PET-OMAD-S+D3(BJ) (machine-learned potential) run on rock-salt NaBr (space group Fm-3m) finished: mean κ_lat (T = 300 K) = 4.493 W m⁻¹ K⁻¹, orientation-averaged phonon thermal conductivity at 300 K for isotopically pure material = 4.529 W m⁻¹ K⁻¹; vs experiment: thermal conductivity 2.5 W/(m K) (298 K)
PET-OMAD-S (machine-learned potential) run on ordered Ga0.25Al0.75N (space group Amm2, orthorhombic) finished: mean κ_lat (T = 300 K) = 117.6 W m⁻¹ K⁻¹, orientation-averaged phonon thermal conductivity at 300 K for isotopically pure material = 122.8 W m⁻¹ K⁻¹
DFT-r2SCAN run on zircon-type LaVO4 finished: mean κ_lat (T = 300 K) = 8.047 W m⁻¹ K⁻¹, phonon thermal conductivity perpendicular to the c-axis at 300 K = 7.119 W m⁻¹ K⁻¹, phonon thermal conductivity along the c-axis at 300 K = 9.903 W m⁻¹ K⁻¹, orientation-averaged phonon thermal conductivity at 300 K for isotopically pure material = 8.054 W m⁻¹ K⁻¹
DFT-r2SCAN run on MgZnSSe (space group Pmm2), at 1 GPa finished: mean κ_lat (T = 300 K) = 16.07 W m⁻¹ K⁻¹, orientation-averaged phonon thermal conductivity at 300 K for isotopically pure material = 17.05 W m⁻¹ K⁻¹